Sr2MgWO6 (Fm-3m), (100) surface, ending in Sr2O2 over MgWO4, from the bulk band edges by hybrid DFT (HSE06) => surface electron affinity 1.25 eV